Nb₄K₄B₇AsO₂₄ (P1) was studied in derived from HSE06, and from the study of self-trapping (r²SCAN, with the carrier's self-interaction removed), where its calculated band gap minus the self-trapped hole level depth equals 2.15 eV.